DFT results

Q: What does r2SCAN give for SrIrTeO6 (P-31c)?
A: The distance to the next valence band of its spin is 0.16 eV.